We ran r2SCAN meta-GGA on hexagonal Ti<sub>2</sub>Ta<sub>3</sub>Si<sub>3</sub> (space group P6<sub>3</sub>/mcm) and found that its total spin moment is 0.82 μB/formula unit.

When triclinic SrLa<sub>3</sub>Cr<sub>2</sub>Ru<sub>2</sub>O<sub>12</sub> (space group P1) is calculated with r²SCANh, the total spin moment is 3.0 μB/formula unit.

We ran r²SCAN+rVV10 on rhombohedral Sr<sub>3</sub>Nb<sub>2</sub>O<sub>8</sub> (space group R-3m) and found that its total spin moment is 0.00 μB/formula unit.

We ran GGA-PBEsol on rhombohedral K<sub>2</sub>OsRuO<sub>6</sub> (space group R-3m) and found that its total spin moment is 0.49 μB/formula unit.